According to GW (G0W0 from r2SCAN), MgZn3Se2Te2 in P3m1 (-3.6% biaxial strain in the (0001) plane) has a theoretical bandgap energy of 1.9 eV.
At the DFT-HSE06 level, CdVO3 in Pnma shows a theoretical bandgap energy of 2.8 eV.